Computed values

We ran r2SCAN+rVV10 on Ag1 Br6 Gd1 Na2 in C2 and found that its effective density of valence states at 300 K is 1.6e+20 per cm³, its distance to the next valence band of its spin is 0.26 eV and its distance to the valence top of the other spin is 0.02 eV.
We ran r2SCAN on B4 Mn2 Mo1(001) in Immm (remark: on (001), next to Mn) and found that its energy of H2's fragments side by side in r2SCAN is 0.19 eV.
We ran HSE06 on a Ta-on-Co antisite defect (Ta_Co) in Co1 O6 Sr2 Ta1 in Fm-3m and found that its transition level above valence band (+2/+1) is 3.05 eV and its transition level below conduction band (+2/+1) is 0.93 eV.
We ran r2SCAN+rVV10 on Ge1 Te4 Zr1 in Cmc21 and found that its lattice thermal conductivity along a at 300 K by the Boltzmann equation in r2SCAN is 7.44 W/(m K), its lattice thermal conductivity along b at 300 K by the Boltzmann equation in r2SCAN is 1.03 W/(m K), its lattice thermal conductivity along c at 300 K by the Boltzmann equation in r2SCAN is 2.70 W/(m K), its free path beyond which half of the heat is carried at 300 K by the Boltzmann equation in r2SCAN is 50.3 nm, its mean lattice thermal conductivity with one isotope of each element at 300 K by the Boltzmann equation in r2SCAN is 3.80 W/(m K) and its share of the heat-carrying phonons' scattering that is by four-phonon collisions at 300 K by the Boltzmann equation in r2SCAN is 5.0 %.
We ran r2SCAN on Ge4 Sr1 in R-3m and found that its volume is 24.6 Å³/atom.
We ran r2SCAN on Rh3 W1 Zn2 in P4/mmm and found that its absorption of a small sphere in water (400 to 700 nm) is 13 μm²/μm³ and its absorption of a small sphere in water (700 to 1350 nm) is 4.8 μm²/μm³.
We ran r2SCAN on Ag3 Al5 Ba1 in Cmcm and found that its resistivity times mean free path along worst axis is 31.3 ×10⁻¹⁶ Ω m².
We ran r2SCAN on Cd2 In1 Li2 Pd2 Sn1 in P-4m2 and found that its absorption of a small sphere in water (400 to 700 nm) is 21 μm²/μm³ and its absorption of a small sphere in water (700 to 1350 nm) is 4.9 μm²/μm³.
When Cu2B2Se3S in C2 is calculated with r2SCAN, the largest Pockels coefficient is 1.03 pm/V, the largest n3r is 25.5 pm/V and the largest n3r over the permittivity along the field is 2.65 pm/V.
We ran HSE06 on La1 O4 Y1 in Cm and found that its theoretical band gap is 5.42 eV.
When Nb1 Te1 in P63/mmc is calculated with HSE06, the density of states within about 0.2 eV of the Fermi level is 0.482 states/eV per atom and the mean Fermi velocity is 6.585 10⁵ m/s.
When HfNb(PO4)3 in R3c is calculated with r2SCAN, the mean Bader basin volume (Hf) is 9.8 Å³, the mean Bader basin volume (Nb) is 8.9 Å³, the mean Bader basin volume (P) is 2.8 Å³ and the mean Bader basin volume (O) is 16.7 Å³.